DFT results

When Zr6Ni2N (C2/m, no. 12) is calculated with DFT (PBEsol), the unit cell volume is 313.6 Å³, the number of atoms in the cell is 18 and the volume per atom is 17.42 Å³.

We ran r2SCAN+U on K3InNp2O9 (P-3m1, no. 164) and found that its unit cell volume is 222.4 Å³ and its number of formula units Z is 1.

When In3Al4P4Sb3 (R3m, no. 160) is calculated with r2SCAN meta-GGA, the unit-cell volume (hexagonal axes) is 1102 Å³, the number of formula units Z is 3 and the volume per atom is 26.23 Å³.

When Hf2SSe3 (P3m1, no. 156) is calculated with optB88-vdW, the conventional cell volume is 148.8 Å³ and the number of atoms in the cell is 6.

We ran r2SCAN meta-GGA on SrLaSn2SiP3S12 (P1) and found that its volume of the unit cell (Z = 1) is 475.4 Å³.

We ran DFT-LDA on TaRuNiAl (F-43m, no. 216) and found that its volume of the unit cell (Z = 4) is 217.7 Å³.

We ran r2SCAN meta-GGA on Rb4NaGeO3(NH)(NH2) (C2/c, no. 15) and found that its cell volume V (Z = 8) is 1898 Å³.

When PbSnSTe (Pmm2, no. 25) is calculated with DFT (PBEsol), the unit-cell volume (8 atoms) is 228.0 Å³.